Task: estimate the r2SCAN+rVV10 result for K2HgReCl8 [P2/m, monoclinic].
Answer: hole eff. mass (19° from bc-plane normal) 8.8 m_e and mh at 19° to [001] 31 m_e

Task: estimate the DFT-r2SCAN result for Ag2MgO4 [I41/a].
Answer: m* of holes parallel to the (001) plane 4.2 m_e and c-axis hole effective mass 16 m_e

Task: estimate the DFT-r2SCAN result for diindium trioxide [Pnma, orthorhombic].
Answer: mh* along a 1.5 m_e, m*h,b 3.9 m_e and c-axis hole effective mass 5.0 m_e

Q: What does r2SCAN+rVV10 give for C20H13I [R-3]?
A: The m* of holes parallel to the (001) plane is 3.3 m_e.

Task: estimate the r2SCAN+rVV10 result for Pb2Cu2Cl7 [C2/m, monoclinic].
Answer: hole eff. mass (13° from [10−1]) 2.3 m_e, hole eff. mass (5° from [101]) 4.9 m_e and m*h,b 23 m_e

Task: estimate the r2SCAN+rVV10 result for C6H6N4NiS2 [P212121, orthorhombic].
Answer: mh* along a 4.7 m_e and c-axis hole effective mass 18 m_e

Task: estimate the DFT-r2SCAN result for Fe2CrSe4 [Cm, monoclinic].
Answer: m*h,b 0.77 m_e, hole eff. mass (8° from bc-plane normal) 1.0 m_e and mh at 8° to [001] 2.0 m_e

Task: estimate the r2SCAN+U result for Bi12FeO20 [I222].
Answer: c-axis hole effective mass 5.8 m_e, m*h,b 6.4 m_e and mh* along a 33 m_e

Task: estimate the DFT-r2SCAN result for RbH2PO3S [Cm, monoclinic].
Answer: hole eff. mass (10° from a) 6.7 m_e, m*h,b 8.2 m_e and hole effective mass mh* at 10° from the (001) normal 12 m_e

Task: estimate the r2SCAN+U+rVV10 result for K2LiCoCl6 [P-3m1, trigonal].
Answer: m* of holes parallel to the (001) plane 1.4 m_e and c-axis hole effective mass 3.2 m_e

Q: What does r2SCAN+rVV10 give for Na3Ho2ScSe6 [C2/m, monoclinic]?
A: The m*h,b is 0.48 m_e, the mh* along a is 0.48 m_e and the mh* (⊥ ab plane) is 3.4 m_e.

Q: What does DFT-r2SCAN give for Na2TiGeO5 [P4/nmm]?
A: The m* of holes parallel to the (001) plane is 1.9 m_e.

Task: estimate the DFT-r2SCAN result for K2MgSi3O8 [P1, triclinic].
Answer: m*h (∥ [10−1]) 9.4 m_e

Q: What does r2SCAN+rVV10 give for C11H14BrNO2 [P-1]?
A: The hole eff. mass (18° from [1−1−1]) is 3.3 m_e, the hole eff. mass (15° from [1−11]) is 8.5 m_e and the hole eff. mass (9° from [110]) is 30 m_e.

Task: estimate the r2SCAN+rVV10 result for C10H16CuIN4S2 [C2/c, monoclinic].
Answer: hole eff. mass (3° from bc-plane normal) 1.8 m_e, m*h,b 2.1 m_e and mh at 3° to [001] 8.6 m_e

Q: What does DFT-r2SCAN give for CoRhTiSe4 [Cm, monoclinic]?
A: The hole effective mass mh* at 15° from the (001) normal is 0.46 m_e, the m*h,b is 1.2 m_e and the hole eff. mass (15° from a) is 2.4 m_e.

Q: What does r2SCAN+U give for Na3Fe3(PO4)4 [C2/c, monoclinic]?
A: The hole eff. mass (10° from bc-plane normal) is 30 m_e and the mh at 10° to [001] is 50 m_e.

Task: estimate the DFT-r2SCAN result for Na2Nb4O7(SeO3)4 [P-1, triclinic].
Answer: hole eff. mass (4° from a) 1.4 m_e, hole effective mass mh* at 4° from the (001) normal 7.7 m_e and effective hole mass along a direction 8 degrees from the crystallographic b axis 29 m_e

Task: estimate the r2SCAN+rVV10 result for In2SnI2Br2 [C2/m, monoclinic].
Answer: hole eff. mass (2° from bc-plane normal) 0.38 m_e, mh at 2° to [001] 0.81 m_e and m*h,b 0.86 m_e

Task: estimate the r2SCAN+rVV10 result for C2H16N4O18P2U2 [P-1, triclinic].
Answer: hole eff. mass (6° from a) 5.6 m_e and effective mass of holes at 12° to the ac-plane normal 19 m_e

Task: estimate the r2SCAN+rVV10 result for C10H16N4Se3 [P21, monoclinic].
Answer: hole eff. mass (4° from a) 3.4 m_e, m*h,b 8.0 m_e and hole effective mass mh* at 4° from the (001) normal 40 m_e

Q: What does r2SCAN+rVV10 give for K2Ti2Se5 [C2/c, monoclinic]?
A: The hole eff. mass (17° from [10−1]) is 1.6 m_e, the m*h,b is 1.6 m_e and the hole eff. mass (9° from [101]) is 4.8 m_e.

Q: What does r2SCAN+rVV10 give for C11H16ClN3O6S2 [P-1, triclinic]?
A: The m*h (∥ [1−10]) is 6.8 m_e.

Q: What does r2SCAN+rVV10 give for SrAl2SnS6 [C2/c, monoclinic]?
A: The mh at 6° to [001] is 2.0 m_e, the m*h,b is 2.2 m_e and the hole eff. mass (6° from bc-plane normal) is 2.4 m_e.